tetragonal K4Cd2CS2 [P4/mmm] was studied in DFT (PBE), where its unit-cell volume (Z = 1) equals 250.1 Å³. Within r2SCAN+rVV10, rhombohedral carbon bisulfide [R-3c] is found to have a cell volume (hexagonal axes, 72 atoms) of 1850 Å³.